Computed values

With r2SCAN+rVV10 shifted to the HSE06 gap, we obtain for KOsH₂Cl₈ (space group P1̄) a calculated onset above band gap of 0.03 eV, an onset of direct absorption at 10 per μm of 2.45 eV, a direct absorption at 589 nm of 0.00 per μm and an efficiency of an ideal solar cell 0.5 μm thick by direct absorption of 14.7 %.

With r2SCAN+rVV10 shifted to the HSE06 gap, we obtain for Tl2TmNpSe4 (space group P2/m) (remark: 4f levels left out) a calculated onset above band gap of 0.01 eV, a direct absorption at 589 nm of 2.6 per μm and an efficiency of an ideal solar cell 0.5 μm thick by direct absorption of 26.1 %.

With r2SCAN shifted to the HSE06 gap, we obtain for Cs₂SrPu₂O₇ (space group I4/mmm) a calculated onset above band gap of 0.33 eV, an onset of direct absorption at 10 per μm of 3.57 eV, a direct absorption at 589 nm of 0.00 per μm and an efficiency of an ideal solar cell 0.5 μm thick by direct absorption of 5.9 %.

Calculations on Na₂YReN₄ (space group I2₁2₁2₁) with r2SCAN shifted to the HSE06 gap yield a calculated onset above band gap of 0.03 eV, an onset of direct absorption at 10 per μm of 3.20 eV, a direct absorption at 589 nm of 0.00 per μm and an efficiency of an ideal solar cell 0.5 μm thick by direct absorption of 10.6 %.

Calculations on SrAgScTe₃ (space group Cmcm) with r2SCAN+rVV10 shifted to the HSE06 gap yield a calculated onset above band gap of 0.30 eV, an onset of direct absorption at 10 per μm of 2.16 eV, a direct absorption at 589 nm of 7.0 per μm and an efficiency of an ideal solar cell 0.5 μm thick by direct absorption of 23.1 %.

With r2SCAN shifted to the HSE06 gap with spin–orbit coupling, we obtain for RbBiBeS₃ (space group P2₁/m) a calculated onset above band gap of 0.17 eV, an onset of direct absorption at 10 per μm of 2.40 eV, a direct absorption at 589 nm of 0.00 per μm and an efficiency of an ideal solar cell 0.5 μm thick by direct absorption of 15.7 %.

With r2SCAN+rVV10 shifted to the HSE06 gap, we obtain for C₁₆H₁₂N₂NiO₈S₄ (space group P1̄) a calculated onset above band gap of 0.10 eV, an onset of direct absorption at 10 per μm of 2.83 eV, a direct absorption at 589 nm of 0.00 per μm and an efficiency of an ideal solar cell 0.5 μm thick by direct absorption of 8.1 %.

Calculations on Na₂Ca₃PuS₆ (space group C2/m) with r2SCAN shifted to the HSE06 gap yield a calculated onset above band gap of 0.14 eV, an onset of direct absorption at 10 per μm of 2.67 eV, a direct absorption at 589 nm of 3.7 per μm and an efficiency of an ideal solar cell 0.5 μm thick by direct absorption of 21.3 %.

Calculations on ordered Cs₀.₅K₀.₅CaSb (space group P4mm) with r2SCAN+rVV10 shifted to the HSE06 gap yield a calculated onset above band gap of 0.30 eV, an onset of direct absorption at 10 per μm of 2.66 eV, a direct absorption at 589 nm of 0.00 per μm and an efficiency of an ideal solar cell 0.5 μm thick by direct absorption of 12.4 %.

Calculations on Mg₁₄TiVO₁₆ (space group Pmmm) with r2SCAN+U shifted to the HSE06 gap yield a calculated onset above band gap of 1.50 eV, an onset of direct absorption at 10 per μm of 3.77 eV, a direct absorption at 589 nm of 0.0095 per μm and an efficiency of an ideal solar cell 0.5 μm thick by direct absorption of 1.2 %.

With r2SCAN+rVV10 shifted to the HSE06 gap, we obtain for Cs₂YNpS₄ (space group P2/m) a calculated onset above band gap of 0.12 eV, an onset of direct absorption at 10 per μm of 2.77 eV, a direct absorption at 589 nm of 4.5 per μm and an efficiency of an ideal solar cell 0.5 μm thick by direct absorption of 23.5 %.

Calculations on Ba6Co6O16F (space group Cm) with r2SCAN+U shifted to the HSE06 gap yield a calculated onset above band gap of 0.20 eV, an onset of direct absorption at 10 per μm of 2.90 eV, a direct absorption at 589 nm of 0.56 per μm and an efficiency of an ideal solar cell 0.5 μm thick by direct absorption of 14.3 %.